When H in an interstitial position in Ba3SnO4 in Pmn2_1, orthorhombic is calculated with r²SCAN, against HSE06's band edges, the position of the defect's donor level below E_CBM is 1.13 eV, the depth of the deepest CTL from the closest band edge is 1.13 eV, the acceptor ionization energy is 1.77 eV and the formation energy of H_i⁺ at the VBM relative to H2 gas is -1.27 eV.

When a Ga dopant on a Ti site in BaSr3Ti4O12 in I4mm, tetragonal is calculated with r²SCAN, against HSE06's band edges, the position of the defect's donor level below E_CBM is 3.04 eV, the acceptor ionization energy is 0.31 eV, the depth of the deepest CTL from the closest band edge is 0.31 eV, the defect emission peak energy is 2.23 eV and the classical capture barrier height in the configuration coordinate diagram is 1.45 eV.

We ran r²SCAN, against HSE06's band edges on interstitial H in Be2Si2SbAs3 in Pc and found that its position of the defect's donor level below E_CBM is 0.85 eV, its depth of the deepest CTL from the closest band edge is 0.37 eV, its acceptor ionization energy is 0.37 eV and its E_f(H_i⁺, EF = E_VBM) is 1.53 eV.

When H in an interstitial position in ErBO3 in C2/c, monoclinic is calculated with r²SCAN, against HSE06's band edges (remark: 4f levels left out), the position of the defect's donor level below E_CBM is 3.33 eV, the acceptor ionization energy is 4.11 eV, the depth of the deepest CTL from the closest band edge is 3.33 eV and the formation energy of H_i⁺ at the VBM relative to H2 gas is -1.80 eV.

We ran r²SCAN, against HSE06's band edges on a vanadium dopant on a Ti site in Ti3GeO8 in C222, orthorhombic and found that its position of the defect's donor level below E_CBM is 1.55 eV, its acceptor ionization energy is 3.14 eV and its depth of the deepest CTL from the closest band edge is 1.55 eV.